compound, space group, functional, remark, result
monoclinic Cu5ScO4, Pc, r²SCAN, -, volume of the unit cell 924.0 Å³; number of atoms in the cell 80
monoclinic Y4W2Zn3C3, C2/c, r²SCAN, -, unit cell volume 831.8 Å³; number of formula units Z 4
orthorhombic GdSc22AlTe12S24, Pmm2, r2SCAN+rVV10, -, unit cell volume (60 atoms) 1504 Å³
monoclinic Mg2Zn2SSe3, Cm, PBEsol, -, unit cell volume 374.2 Å³; number of atoms in the cell 16
Zr4AlC2, Cmcm, PBEsol, -, unit cell volume (Z = 4) 456.4 Å³
monoclinic CsRbCu4Cl4I2, Pm, r²SCAN, -, volume of the conventional unit cell (12 atoms) 336.2 Å³
ZrWO5, P21/c, r2SCAN+rVV10, -, volume of the unit cell 339.4 Å³; number of formula units Z 4
PtNi4, R-3m, PBE, -, unit-cell volume (hexagonal axes) 182.4 Å³; number of atoms in the cell 15
Sc4RuPd2Sn, R-3m, r²SCAN, -, volume of the conventional unit cell (hexagonal axes) 447.1 Å³; number of atoms in the cell 24
AgCrS2, R3m, PET-OMat-S (machine-learned potential), -, cell volume V (hexagonal axes) 222.1 Å³; number of atoms in the cell 12; volume per atom 18.50 Å³
rhombohedral In4AlAsSb4, R3m, HSEsol, -, volume of the unit cell (hexagonal axes) 947.0 Å³; number of formula units Z 3
tetragonal Na5CuO2Te, P4/mmm, PBEsol, -, volume of the conventional unit cell (9 atoms) 184.1 Å³; volume per atom 20.45 Å³
AgNCO, P21/m, PET-MAD-S 1.6+D3(BJ) (machine-learned potential), -, unit cell volume (8 atoms) 112.4 Å³
monoclinic H4MgCdO4, C2/m, PBE+D3(BJ), -, volume of the unit cell 179.2 Å³; number of formula units Z 2
Ag3Zn, I4/mmm, r²SCAN, -, conventional cell volume (Z = 2) 131.8 Å³
CsCuI4, Cm, r2SCAN+rVV10, -, unit-cell volume 506.3 Å³; number of formula units Z 2; volume per atom 42.19 Å³
tetragonal CaRuP, P4/nmm, r²SCAN, doubtful: the cell's symmetry or starting geometry may have kept it from a lower structure, unit cell volume (Z = 2) 110.8 Å³
trigonal Mn2RuC6P6, P-31m, PBEsol, not the ground state, unit-cell volume 277.8 Å³; number of atoms in the cell 15
MgAg2SiTeSe3, P1, r²SCAN, -, volume of the conventional unit cell 212.0 Å³; number of atoms in the cell 8
hexagonal molybdenum digermanide, P6_222, r²SCAN, -, unit cell volume (9 atoms) 135.5 Å³
AlGaSb2, P3m1, PBEsol, -, conventional cell volume (4 atoms) 115.3 Å³
monoclinic Ga7AlN8, Cm, MACE-MPA-0+D3(BJ) (machine-learned potential), -, unit cell volume 361.6 Å³; number of formula units Z 2; volume per atom 11.30 Å³
monoclinic NaTaWN4, Pm, r²SCAN, -, unit cell volume 186.8 Å³; number of atoms in the cell 14; volume per atom 13.34 Å³
ScAuAg, I4mm, PBEsol, -, cell volume V (Z = 2) 107.3 Å³; volume per atom 17.89 Å³
cubic zirconium silicate, F-43m, MACE-MPA-0 (machine-learned potential), -, unit cell volume (24 atoms) 579.2 Å³
tetragonal LaCdAsO, P4/nmm, r2SCAN+rVV10, -, unit cell volume 163.4 Å³; number of formula units Z 2
tetragonal BaSrCuO4, I4mm, r²SCAN, -, unit-cell volume 195.0 Å³; number of formula units Z 2
Cs2PoF6, P31c, HSE06, -, unit-cell volume (Z = 2) 411.7 Å³; volume per atom 22.87 Å³
In3GaP2As2, P3m1, vdW-DF, -, conventional cell volume 227.0 Å³; number of atoms in the cell 8
hexagonal sodium bismuthide, P6_3/mmc, PBE, -, unit-cell volume (Z = 2) 254.7 Å³
orthorhombic Ru2AgCu3, Amm2, r2SCAN+SOC, -, volume of the conventional unit cell (Z = 2) 160.7 Å³; volume per atom 13.39 Å³
trigonal In3Ga2AlSb6, P3m1, r²SCAN, -, unit-cell volume (12 atoms) 385.1 Å³; volume per atom 32.09 Å³